Computed values

Within r2SCAN meta-GGA, a neutral Ta vacancy in TiTaC2 (P4/mmm) (Ta-rich) (remark: ends as Ti on Ta's site beside a vacancy of Ti) is found to have a net magnetic moment change Δμ of 0.0 Bohr magnetons. SbAsO$_4$ (I4$_1$md, tetragonal) (in the unit cell of RuAsO$_4$) was studied in PET-OMat-S (machine-learned potential), where its lowest ω$_{opt}$(Γ) (< 0 if imaginary) equals -168.3 cm⁻¹. Within DFT (PBEsol), Cd$_2$Hg$_2$ZnSe$_5$ (I-4m2, tetragonal) is found to have a heat of formation of -0.4 eV per atom. Within r2SCAN meta-GGA, double perovskite Ba$_2$NiWO$_6$ is found to have a heat of formation of -2.6 eV per atom. Within r2SCAN meta-GGA, Fe$_6$Pd$_5$Pt (Immm, orthorhombic) is found to have a partial DOS of Fe 3d states at E$_F$ per eV and Fe atom of 0.79, a partial DOS of Pd 4d states at E$_F$ per eV and Pd atom of 0.17 and a partial DOS of Pt 5d states at E$_F$ per eV and Pt atom of 0.18. Within r2SCAN meta-GGA, Sc3N2 (P-3m1) is found to have a stiffness coefficient c$_{11}$ of 309 GPa, a stiffness coefficient c$_{12}$ of 74.5 GPa, a stiffness coefficient c$_{13}$ of 44.4 GPa, a stiffness coefficient c$_{33}$ of 241 GPa, a stiffness coefficient c$_{44}$ of 45.2 GPa and a stiffness coefficient c$_{14}$ of -11.8 GPa. Within r2SCAN+rVV10, Cs2CaMgBi2 (P-4m2) is found to have a ΔE(VB1–VB2) of 0.00 eV. langasite-type Sr$_3$Ga$_3$NbSi$_2$O$_{14}$ was studied in r2SCAN meta-GGA, where its stiffness coefficient c$_{11}$ equals 157 GPa, its stiffness coefficient c$_{12}$ equals 66.8 GPa, its stiffness coefficient c$_{13}$ equals 74.5 GPa, its stiffness coefficient c$_{33}$ equals 199 GPa, its stiffness coefficient c$_{44}$ equals 54.1 GPa and its stiffness coefficient c$_{14}$ equals -3.4 GPa. pyrochlore Lu2Ti2O7 (Fd-3m) (at 4.5 GPa) was studied in r2SCAN meta-GGA, where its a equals 9.931 angstrom, its density ρ equals 7.563 g/cm3, its mean nearest-neighbor separation equals 1.996 angstrom, its minimum first-shell coordination distance d$_{min}$ of O equals 1.938 angstrom, its distance from O to its farthest first-shell neighbor equals 2.150 angstrom and its relative change in volume ΔV/V$_0$ equals -2.026 %. As measured, Lu2Ti2O7 (Fd-3m) at ambient pressure has a = 10.026 Å (X-ray diffraction) and a density of 7290 kg/m³. RuAsP (P2/m, monoclinic) was studied in r2SCAN meta-GGA, where its heat of formation equals -0.5 eV per atom. Ho2UO6 (Immm) was studied in r2SCAN meta-GGA, where its V/N equals 12 Å3/atom. Sr$_2$OS (R-3m, rhombohedral) (in the unit cell of Ba$_2$OS) was studied in DFT-LDA, where its lowest ω$_{opt}$(Γ) (< 0 if imaginary) equals -35.67 cm⁻¹. Within r2SCAN meta-GGA, RbLu(SO$_4$)$_2$ (P2/c, monoclinic) (temp. 600 K) is found to have a median v$_g$ of heat-carrying phonons of 2.1 km/s. Hf$_2$TiRh (P4/mmm, tetragonal) was studied in r2SCAN meta-GGA, where its bandwidth of hyperbolic dispersion equals 0.00 eV and its mean interband ε″ (800–2500 nm) equals 31. Within r2SCAN+rVV10, C$_{13}$H$_{15}$NO$_3$ (Cc, monoclinic) is found to have an average C Bader charge of 0.31 e, an average H Bader charge of 0.06 e, an average O Bader charge of -1.21 e and an average N Bader charge of -1.32 e. BaIr$_2$In$_2$ (I4/mmm, tetragonal) was studied in r2SCAN meta-GGA, where its calculated bandgap energy equals 0.0 eV. Within DFT (PBEsol), SrEu$_4$Ag$_5$ (P4/mmm, tetragonal) (in the unit cell of SrCa$_4$Ag$_5$) (remark: doubtful) is found to have a near-Fermi-level density of states (DOS, window half-width ≈ 0.2 eV) of 1.281 states/eV per atom. Within DFT (PBEsol), MnReIr$_8$ (P4/m, tetragonal) (parallel spin alignment) is found to have a magnetization M of 0.2 μB/atom. UOBr3 (C2/m) was studied in HSE06 hybrid DFT, where its calculated bandgap energy equals 2.5 eV. Within r2SCAN meta-GGA, Hf3Ir2AuAl3 (P-62m) is found to have a volume-normalized absorption cross section of a small nanosphere in water (400–700 nm) of 12 μm²/μm³ and a volume-normalized absorption cross section of a small nanosphere in water (700–1350 nm) of 3.7 μm²/μm³. PtSiSb$_2$ (Pbcn, orthorhombic) was studied in r2SCAN+rVV10, where its heat of formation equals -0.4 eV per atom. Within r2SCAN meta-GGA, MnPd$_5$Zn$_4$ (P4/mmm, tetragonal) is found to have a V$_{zz}$(Mn) of -2.10 ×10²¹ V/m², a η of the EFG at Mn of 0.00, a Mn NQCC (absolute value) of 16.7 MHz and a highest NQR transition frequency for Mn of 5.02 MHz. Within DFT (PBEsol), AgYIn$_2$I$_6$ (R3, rhombohedral) (remark: doubtful) is found to have a m$_h$* (harmonic average over directions) of 0.982 m0. In2Ta3Te6 (R32) was studied in r2SCAN+rVV10, where its plasma frequency equals 1.88 eV, its rms Fermi velocity ⟨v_F²⟩^(1/2) equals 3.14 ×10⁵ m/s, its product of resistivity and mean free path equals 47.0 ×10⁻¹⁶ Ω m², its min. plasma freq. equals 1.18 eV, its largest intraband plasma frequency equals 2.14 eV and its product of bulk resistivity and mean free path (ρ$_{0λ}$) along the optimal axis equals 37.0 ×10⁻¹⁶ Ω m². Within r2SCAN meta-GGA, the 99Ru Mössbauer spectrum of La$_2$Ru$_2$In (C2/c, monoclinic) is found to have a δ$_{IS}$ (Ru, rel. to Ru metal) of -0.16 mm/s, a Ru Mössbauer quadrupole coupling constant e²qQ of 0.71 mm/s, a V$_{zz}$(Ru) of 9.16 ×10²¹ V/m² and a η of the EFG at Ru of 0.95. Within SG4, the (110) surface of Ca5AuZn4 (P4/mmm) (5.1 Å film) is found to have a work function of 2.8 eV. Within r2SCAN + SOC, Ba$_3$OS$_2$ (P-3m1, trigonal) is found to have a SO split-off energy of 0.12 eV, a valence-band spin splitting Δ$_v$ of 0.00 meV, a valence-band spin-splitting constant of 0.00 eV Å, a conduction band spin-splitting energy of 0.00 meV and a coefficient α of the linear-in-k spin splitting in the conduction band of 0.00 eV Å. Within r2SCAN meta-GGA, AgSnSe2 (R-3m) is found to have a wavelength of the dip in R(λ) of 490 nm and a R$_{min}$ at the reflectivity dip of 33 %. Sr$_4$PBr$_5$ (C2/m, monoclinic) was studied in r2SCAN+rVV10, where its square root of the per-axis mean-square displacement (MSD) of Sr at 0 K equals 0.047 angstrom, its square root of the per-axis mean-square displacement (MSD) of P at 0 K equals 0.053 angstrom and its square root of the per-axis mean-square displacement (MSD) of Br at 0 K equals 0.055 angstrom. A chemically disordered alloy of Gd$_2$Si$_{0.75}$Ge$_{0.25}$O$_5$ (P2$_1$/c, monoclinic) was studied in r2SCAN meta-GGA, where its enthalpy of mixing equals 3.7 meV per atom, its regular-solution interaction parameter equals 0.159 eV per shared site, its net spin magnetization equals 0.00 μB/atom, its density ρ equals 6.85 g/cm3 and its deviation from Vegard's law, (V − V$_{Vegard}$)/V$_{Vegard}$ equals 0.0 %. In4AsP3 (P-43m) was studied in r2SCAN+rVV10, where its shear elastic modulus equals 32.4 GPa, its elastic modulus (E) equals 83.9 GPa, its lateral contraction ratio ν equals 0.29, its density ρ equals 4.98 g/cm3, its bulk modulus equals 67.9 GPa and its universal elastic anisotropy index equals 0.68. NaTl (Fd-3m, cubic) was studied in r2SCAN meta-GGA, where its unscreened intraband plasma energy equals 3.66 eV, its lowest bulk plasmon energy equals 9.62 eV, its Q$_{LSP}$ (−ε′/ε″) at 633 nm equals 0.78, its solar absorptance α$_s$ (opaque) equals 35 %, its visible light transmittance of a 10 nm film equals 21 % and its mean interband ε″ (800–2500 nm) equals 30.